Calculated properties

compound; symmetry; theory; magnetic moment [μB/formula unit]
cubic AlSb; F-43m; HSEsol; 0.00
orthorhombic Cu2O3Sr; Cmmm; rev-vdW-DF2; 0.00